First-principles data

* InGeO<sub>3</sub> (C2/c), free carriers (electrons): r²SCAN with spin–orbit coupling highest power factor over relaxation time (300 K) 9.0 ×10¹⁰ W/(m K² s), highest power factor over relaxation time (600 K) 21 ×10¹⁰ W/(m K² s), highest power factor over relaxation time (900 K) 29 ×10¹⁰ W/(m K² s)
* Al<sub>4</sub>B<sub>6</sub>O<sub>15</sub> (R3), interchange of one Al atom and one B atom, charge: 0: r²SCAN (remark: ends as another defect, in which an exchanged atom lies far from the site that it was given) energy to exchange two nearby atoms 2.99 eV